DFT results

crystal & symmetry & theory & result \\
\hline
orthorhombic Ge2Si5C & Cmm2 & GFN1-xTB (tight binding) & unit-cell volume 316.5 Å³; number of atoms in the cell 16; volume per atom 19.78 Å³ \\
orthorhombic Ge3SnO8 & Pmmm & r²SCAN+rVV10 & unit-cell volume 119.5 Å³; number of formula units Z 1 \\
trigonal sodium tetrafluoroferrate & P-3 & r²SCAN & unit-cell volume (18 atoms) 233.3 Å³ \\
orthorhombic BiGa2O5 (bismuth gallium oxide) & Pnma & r²SCAN+rVV10 & unit-cell volume 734.1 Å³; number of formula units Z 8 \\
orthorhombic Mo-Al compound MoAl2 & Cmcm & GGA-PBEsol & unit-cell volume 178.8 Å³; number of formula units Z 4 \\
trigonal CuCd2Se2I & P3m1 & r²SCAN & unit-cell volume (6 atoms) 171.5 Å³ \\
tetragonal HfTi4N4 (hafnium titanium nitride) & I4/m & r²SCAN+rVV10 & unit-cell volume (Z = 2) 195.8 Å³ \\
orthorhombic CeV4O12 (cerium vanadium oxide) & Pbcn & r²SCAN & unit-cell volume 1157 Å³; number of atoms in the cell 68; volume per atom 17.02 Å³ \\